r2SCAN+rVV10 run on LiNbTe2 [P63/mmc] finished: volume of the conventional unit cell = 180.7 Å³, number of formula units Z = 2
r²SCAN run on L12 AgCu3 [Pm-3m] finished: unit-cell volume = 51.75 Å³, number of atoms in the cell = 4
HSE12s run on Hf5NbPd4Al6 [Amm2] finished: unit-cell volume (Z = 2) = 577.0 Å³, volume per atom = 18.03 Å³
r2SCAN+rVV10 run on Ag2Sb2MnTe6 [C2/m] finished: volume of the conventional unit cell (22 atoms) = 619.5 Å³
LDA run on 312 MAX phase Ti3GeC2 finished: volume of the unit cell (12 atoms) = 140.5 Å³
HSEsol run on Ruddlesden-Popper Ba2SnO4 [I4/mmm] finished: unit cell volume = 222.3 Å³, number of atoms in the cell = 14
r²SCAN run on LaCoRuAs2 [Cccm] finished: conventional cell volume (20 atoms) = 366.4 Å³, volume per atom = 18.32 Å³
r2SCAN+rVV10 run on ZrVSe4 [P2/m] finished: unit-cell volume (Z = 1) = 137.8 Å³, volume per atom = 22.97 Å³
r²SCAN run on MnIrSi2 [Fm-3m] finished: volume of the unit cell (16 atoms) = 188.8 Å³
r2SCAN+rVV10 run on YMnTe3 [C2/m] finished: cell volume (Z = 8) = 1129 Å³
r²SCAN run on Zn3BeS4 [I-42m] finished: unit cell volume (16 atoms) = 290.2 Å³
r²SCAN run on LiMgSn2Ta3WO16 [P1] finished: unit cell volume = 275.5 Å³, number of formula units Z = 1
r²SCAN run on SrPt2InGe [P4/nmm] finished: unit cell volume = 212.3 Å³, number of atoms in the cell = 10
r2SCANh run on MgS [P42/mnm] finished: cell volume = 188.7 Å³, number of formula units Z = 4
HSE run on BaCdPt2Al [I-4m2] finished: unit cell volume = 225.5 Å³, number of formula units Z = 2
MACE-MPA-0 (machine-learned potential) run on TiVO3 [R3c] finished: cell volume V (hexagonal axes, Z = 6) = 326.6 Å³
r²SCAN run on TiCo2Cu [P4/mmm] finished: unit cell volume (Z = 1) = 46.56 Å³
r2SCAN+rVV10 run on SnSe [P41212] finished: unit cell volume = 427.5 Å³, number of atoms in the cell = 16
GGA-PBEsol run on Al3GaSnSb2Te [Cm] finished: unit cell volume = 471.5 Å³, number of formula units Z = 2
PET-OMat-S (machine-learned potential) run on Li2Cd2NAs [R3m] finished: unit cell volume (hexagonal axes, Z = 3) = 306.1 Å³, volume per atom = 17.01 Å³
PET-MAD-S 1.6 (machine-learned potential) run on Na2Li2AgCl3Br2 [Imm2] finished: cell volume (20 atoms) = 431.5 Å³, volume per atom = 21.57 Å³
GGA-PBEsol run on TiSi3C4 [P3m1] finished: unit cell volume = 174.8 Å³, number of formula units Z = 2, volume per atom = 10.92 Å³
r²SCAN run on Rh2ZnIn5 [P42/m] finished: cell volume V = 343.2 Å³, number of atoms in the cell = 16
GGA-PBEsol run on ordered Mg0.5Zn0.5O [P3m1] finished: unit cell volume (4 atoms) = 47.33 Å³, volume per atom = 11.83 Å³